Calculated properties

formula, space group, method, remark, top optical phonon [cm-1]
Ba2SrI6, P-62m, r2SCAN+rVV10, without LO-TO splitting, 119